Simulation summary

We ran r2SCAN+rVV10 on B$_{13}$C$_{2}$(01$\bar{1}$2) on an Au(111) substrate, fit 2 and found that its work of interfacial separation is 2.96 J/m2, its shortest nearest-neighbour distance across the interface is 2.12 angstrom and its CPD is 0.0355 eV.
We ran r2SCAN+rVV10 on NiB(111) on a Bi$_{4}$O$_{7}$(110) substrate (remark: this method failed a lab check: work of separation) and found that its work of interfacial separation is 2.36 J/m2.
When SrTiO$_{3}$(110) on an YSF(10$\bar{1}$0) substrate is calculated with r2SCAN+rVV10, the work of interfacial separation is 1.21 J/m2, the shortest nearest-neighbour distance across the interface is 1.94 angstrom and the interfacial dipole is -1.34 eV.
When Li$_{3}$NbO$_{4}$(100) on a KF(100) substrate is calculated with r2SCAN+rVV10, the work of interfacial separation is 0.502 J/m2, the shortest nearest-neighbour distance across the interface is 2.25 angstrom and the interfacial dipole is 1.52 eV.